Calculated properties

We ran r2SCAN meta-GGA on Cu3SeS2 (Cmcm) and found that its DOS at EF is 0.28 per eV per atom.
When BaCo2Ge2 (I4/mmm) is calculated with r2SCAN meta-GGA, the DOS at EF is 0.29 per eV per atom.
When Ni₁₀BaP₆ (#64) is calculated with r2SCAN meta-GGA, the DOS at EF is 0.51 per eV per atom.
When Co₂Nb₂Mg (#127) is calculated with r2SCAN meta-GGA, the DOS at EF is 0.47 per eV per atom.
We ran r2SCAN meta-GGA on Co₆Mn₅Mo (#71) and found that its DOS at EF is 0.51 per eV per atom.
When ZnNi₂HfSb₂ (#122) is calculated with r2SCAN meta-GGA, the DOS at EF is 0.035 per eV per atom.
When SnCuAg₂ (#216) is calculated with r2SCAN meta-GGA, the DOS at EF is 0.22 per eV per atom.
We ran r2SCAN meta-GGA on Al₂Ga₂Ni₃ (#166) and found that its DOS at EF is 0.39 per eV per atom.
We ran r2SCAN meta-GGA on ZnNiCoNb (#216) and found that its DOS at EF is 0.18 per eV per atom.
When SnFe₃Zr₂ (#194) is calculated with r2SCAN meta-GGA, the DOS at EF is 0.50 per eV per atom.
We ran r2SCAN meta-GGA on AuPr₂P₃ (#62) and found that its DOS at EF is 0.092 per eV per atom.